crystal & space group & case & functional & remark & result \\
\hline
ilmenite-type MgSnO₃ & - & - & HSE & - & lattice thermal conductivity along the most conductive direction at room temperature from the Boltzmann transport equation with HSE06 13.22 W/(m·K); relative increase in HSE06 κ_ph at room temperature with all elements monoisotopic 2.27 % \\
Ag1 Bi2 O6 V1 & R3, #146 & - & r²SCAN & elastically unstable & D_calc 8.00 g/cc \\
Ba2P2Se6 & P21/c & - & r2SCAN+rVV10 & - & stiffness matrix element C44 21.2 GPa; stiffness matrix element C55 22.0 GPa; stiffness matrix element C66 10.9 GPa; stiffness matrix element C15 -4.0 GPa; stiffness matrix element C25 -0.8 GPa; stiffness matrix element C35 0.6 GPa \\
Al3 Ge1 Zr2 & Pmm2, #25 & - & GGA-PBEsol & - & B_0 109 GPa \\
Cu1 Sn3 Sr2 & Cm, #8 & - & GGA-PBEsol & - & min. optical phonon freq. at Γ (imag. as negative) 53.64 1/cm; λ 0.748; average distance an electron travels between collisions at room temperature 2.943 nm \\
SmCuS2 & P21/c & (102) surface, ending in Cu over Sm, from the bulk band edges & r²SCAN & 4f levels left out & surface electron affinity χ 3.32 eV \\
Hf1 O6 Ta1 V1 & P4₂nm, #102 & - & r2SCAN+U & - & dE_g/dP -6.1 meV/GPa; calculated V(dE_g/dV) 1.39 eV; calculated logarithmic volume derivative of the minimum direct bandgap 1.39 eV; relative change in magnetic moment per unit volumetric strain, (dM/M)/(dV/V) 0.19; B 227 GPa \\
O5 Pd1 Sr2 Zn1 & Cmc2₁, #36 & point defect Li_Sr, site at 0 0.1 0, multiplicity 4, Wyckoff letter a & r2SCAN with HSE06 band edges & - & (+1/-1) thermodynamic transition level above the valence band edge 0.77 eV; (+1/-1) thermodynamic transition level below the conduction band edge 1.15 eV \\
Mn1 Ru3 V4 & P4/mmm, #123 & - & r²SCAN & - & interband imaginary permittivity ε″ at 3 eV 32; interband imaginary permittivity ε″ at 5 eV 12 \\
Ge1 In7 Ir1 O8 & F4̄3m, #216 & - & r²SCAN & signs depend on the cell's orientation & r41^ion -1.36 pm/V \\
Ag1 Mg1 Ni4 & F4̄3m, #216 & - & r²SCAN & - & volume per atom 12.7 A^3/atom \\
Co4 Rh3 & I4/mmm, #139 & - & r2SCAN with spin–orbit coupling & - & magnetic anisotropy energy density 3.30 MJ/m³; E_MCA 0.44 meV per magnetic atom; magnetocrystalline anisotropy field μ₀H_A 5.9 T; hardness parameter κ 1.46; BH_max limit 388 kJ/m³; net spin magnetization 1.40 T \\